Computed values

Q: What does HSE06 with spin-orbit coupling give for monoclinic SbS2 (C2/m)?
A: The difference between the direct and fundamental band gaps (HSE06+SOC) is 0.33 eV and the decrease in the HSE06 bandgap on including SOC is 0.03 eV.